Computed values

With r²SCAN, we obtain for carlfriesite (CaO8Te3) (at 600 K) a phonon thermal conductivity of 2.3 W/m-K, a phonon thermal conductivity of the isotopically pure crystal of 2.3 W/m-K, a phonon thermal conductivity κ_ph in grains of size 100 nm of 1.9 W/m-K, a lattice thermal diffusivity α_L of 0.79 mm²/s, an isochoric heat capacity Cv of 2.85 MJ/(m³ K) and a heat-capacity-weighted anharmonic linewidth-to-frequency ratio in percent of 3.9.

With r²SCAN, we obtain for Co2Ni6Cu3 (R-3m) an average energy of a set of vacancies of 1.48 eV.